Computed values

Calculations on electrons in Mg2Al2S5 (space group P-3m1) with HSE06 + spin-orbit coupling yield a max. power factor/τ (T = 300 K) of 19 ×10¹⁰ W/(m K² s), a max. power factor/τ (T = 600 K) of 52 ×10¹⁰ W/(m K² s) and a max. power factor/τ (T = 900 K) of 86 ×10¹⁰ W/(m K² s).

With HSE06 + spin-orbit coupling, we obtain for electrons in CdZnSn2As4 (space group I-4) a max. power factor/τ (T = 300 K) of 0.69 ×10¹⁰ W/(m K² s), a max. power factor/τ (T = 600 K) of 1.9 ×10¹⁰ W/(m K² s) and a max. power factor/τ (T = 900 K) of 5.1 ×10¹⁰ W/(m K² s).

With HSE06 + spin-orbit coupling, we obtain for electrons as charge carriers in ordered Sc0.25Al0.75N (space group No. 8) a max. power factor/τ (T = 300 K) of 12 ×10¹⁰ W/(m K² s), a max. power factor/τ (T = 600 K) of 34 ×10¹⁰ W/(m K² s) and a max. power factor/τ (T = 900 K) of 53 ×10¹⁰ W/(m K² s).

Calculations on p-type carriers in copper(I) oxide (space group No. 227) with HSE06 + spin-orbit coupling yield a (S²σ/τ)_max at T = 300 K subject to abs(S) ≥ 100 μV/K of 6.3 ×10¹⁰ W/(m K² s).